crystal; space group; functional; result
trigonal Sn2TaTi3; P-3m1; DFT (r2SCAN); "energy above hull 9 meV/atom; cohesive energy 5.08 eV/atom; states at Fermi level 0.57 per eV per atom; unenhanced Sommerfeld coefficient 8.04 mJ/(mol K²); density 8.55 g/cm³; formation energy with spin-orbit coupling -0.322 eV/atom"
hexagonal Hf3GeC2; P63/mmc; DFT (r2SCAN); "energy above hull 0.0 meV/atom; cohesive energy 7.35 eV/atom; states at Fermi level 0.25 per eV per atom; unenhanced Sommerfeld coefficient 3.54 mJ/(mol K²); density 11.87 g/cm³; formation energy with spin-orbit coupling -0.986 eV/atom"
monoclinic Cu2NiLa2; C2/m; DFT (r2SCAN); "energy above hull 7 meV/atom; cohesive energy 4.28 eV/atom; states at Fermi level 0.55 per eV per atom; unenhanced Sommerfeld coefficient 6.55 mJ/(mol K²); density 7.03 g/cm³"
orthorhombic SnAu2Sr; Pnma; DFT (r2SCAN); "energy above hull 30 meV/atom; cohesive energy 3.61 eV/atom; states at Fermi level 0.34 per eV per atom; unenhanced Sommerfeld coefficient 3.20 mJ/(mol K²); density 9.96 g/cm³; formation energy with spin-orbit coupling -0.631 eV/atom"
monoclinic ZnAuRhLa2; P21/m; DFT (r2SCAN); "energy above hull 46 meV/atom; cohesive energy 4.38 eV/atom; states at Fermi level 0.59 per eV per atom; unenhanced Sommerfeld coefficient 6.95 mJ/(mol K²); density 8.89 g/cm³; formation energy with spin-orbit coupling -0.745 eV/atom"
BaPtOsO6; P312; DFT (r2SCAN); "energy above hull 29 meV/atom; cohesive energy 5.11 eV/atom; states at Fermi level 0.16 per eV per atom; unenhanced Sommerfeld coefficient 3.33 mJ/(mol K²); density 7.47 g/cm³; formation energy with spin-orbit coupling -1.473 eV/atom"
trigonal TaZrC; P3m1; DFT (r2SCAN); "energy above hull 93 meV/atom; cohesive energy 7.72 eV/atom; states at Fermi level 0.55 per eV per atom; unenhanced Sommerfeld coefficient 3.87 mJ/(mol K²); density 10.27 g/cm³; formation energy with spin-orbit coupling -0.636 eV/atom"
monoclinic UK3Rb2S6; C2/m; r²SCAN+rVV10; "energy above hull 87 meV/atom; cohesive energy 3.78 eV/atom; states at Fermi level 0.64 per eV per atom; unenhanced Sommerfeld coefficient 18.1 mJ/(mol K²); density 3.28 g/cm³; formation energy with spin-orbit coupling -1.387 eV/atom"
hexagonal Rh6BaSb4; P-6m2; DFT (r2SCAN); "energy above hull 25 meV/atom; cohesive energy 4.64 eV/atom; states at Fermi level 0.55 per eV per atom; unenhanced Sommerfeld coefficient 14.4 mJ/(mol K²); density 9.95 g/cm³; formation energy with spin-orbit coupling -0.555 eV/atom"
PaPt2Zn; R-3m; DFT (r2SCAN); "energy above hull 0.0 meV/atom; cohesive energy 5.73 eV/atom; states at Fermi level 0.91 per eV per atom; unenhanced Sommerfeld coefficient 8.56 mJ/(mol K²); density 15.21 g/cm³; formation energy with spin-orbit coupling -0.933 eV/atom"
hexagonal VTa3S6; P6322; DFT (r2SCAN); "energy above hull 0.0 meV/atom; cohesive energy 5.98 eV/atom; states at Fermi level 0.06 per eV per atom; unenhanced Sommerfeld coefficient 1.4 mJ/(mol K²); density 7.40 g/cm³; formation energy with spin-orbit coupling -1.348 eV/atom"
tetragonal AuRhNi2; P4/mmm; DFT (r2SCAN); "energy above hull 74 meV/atom; cohesive energy 4.47 eV/atom; states at Fermi level 0.78 per eV per atom; unenhanced Sommerfeld coefficient 7.40 mJ/(mol K²); density 13.07 g/cm³; formation energy with spin-orbit coupling 0.061 eV/atom"
monoclinic GaPt2Mg3Ca2; Cm; DFT (r2SCAN); "energy above hull 32 meV/atom; cohesive energy 3.66 eV/atom; states at Fermi level 0.50 per eV per atom; unenhanced Sommerfeld coefficient 9.44 mJ/(mol K²); density 5.86 g/cm³; formation energy with spin-orbit coupling -0.708 eV/atom"
tetragonal Ni12MnSi3; P4/mmm; DFT (r2SCAN); "energy above hull 14 meV/atom; cohesive energy 4.93 eV/atom; states at Fermi level 0.61 per eV per atom; unenhanced Sommerfeld coefficient 23.2 mJ/(mol K²); density 8.25 g/cm³"
orthorhombic AgLa2Se; Cmcm; r²SCAN+rVV10; "energy above hull 34 meV/atom; cohesive energy 4.81 eV/atom; states at Fermi level 0.67 per eV per atom; unenhanced Sommerfeld coefficient 6.28 mJ/(mol K²); density 6.73 g/cm³"
orthorhombic ordered IrSn0.5Si0.5; Pmmn; DFT (r2SCAN); "energy above hull 2 meV/atom; cohesive energy 6.08 eV/atom; states at Fermi level 0.25 per eV per atom; unenhanced Sommerfeld coefficient 1.18 mJ/(mol K²); density 13.15 g/cm³; formation energy with spin-orbit coupling -0.504 eV/atom"
hexagonal Sn2CrTi6; P-62m; DFT (r2SCAN); "energy above hull 86 meV/atom; cohesive energy 4.45 eV/atom; states at Fermi level 0.42 per eV per atom; unenhanced Sommerfeld coefficient 8.91 mJ/(mol K²); density 5.90 g/cm³; formation energy with spin-orbit coupling -0.220 eV/atom"
monoclinic Ga2Au3La; C2/m; DFT (r2SCAN); "energy above hull 58 meV/atom; cohesive energy 3.91 eV/atom; states at Fermi level 0.49 per eV per atom; unenhanced Sommerfeld coefficient 6.84 mJ/(mol K²); density 11.6 g/cm³; formation energy with spin-orbit coupling -0.608 eV/atom"
monoclinic AlVTi; C2/m; DFT (r2SCAN); "energy above hull 44 meV/atom; cohesive energy 4.61 eV/atom; states at Fermi level 0.50 per eV per atom; unenhanced Sommerfeld coefficient 3.51 mJ/(mol K²); density 4.44 g/cm³"
tetragonal Al3Pt12Ta; P4/mmm; DFT (r2SCAN); "energy above hull 2 meV/atom; cohesive energy 6.19 eV/atom; states at Fermi level 0.45 per eV per atom; unenhanced Sommerfeld coefficient 17.0 mJ/(mol K²); density 18.05 g/cm³; formation energy with spin-orbit coupling -0.729 eV/atom"
orthorhombic SnTe2Se; Cmcm; r²SCAN+rVV10; "energy above hull 69 meV/atom; cohesive energy 2.96 eV/atom; states at Fermi level 0.36 per eV per atom; unenhanced Sommerfeld coefficient 3.44 mJ/(mol K²); density 6.16 g/cm³; formation energy with spin-orbit coupling -0.168 eV/atom"
LuIn3; Pm-3m; DFT (r2SCAN); "energy above hull 0.0 meV/atom; cohesive energy 3.30 eV/atom; states at Fermi level 0.48 per eV per atom; unenhanced Sommerfeld coefficient 4.52 mJ/(mol K²); density 9.09 g/cm³"
tetragonal RhHf2Si2; P4/mbm; DFT (r2SCAN); "energy above hull 6 meV/atom; cohesive energy 6.51 eV/atom; states at Fermi level 0.45 per eV per atom; unenhanced Sommerfeld coefficient 5.25 mJ/(mol K²); density 10.61 g/cm³; formation energy with spin-orbit coupling -1.008 eV/atom"
tetragonal Sn2AuLi2; I41/amd; DFT (r2SCAN); "energy above hull 0.0 meV/atom; cohesive energy 3.09 eV/atom; states at Fermi level 0.27 per eV per atom; unenhanced Sommerfeld coefficient 3.15 mJ/(mol K²); density 7.18 g/cm³; formation energy with spin-orbit coupling -0.479 eV/atom"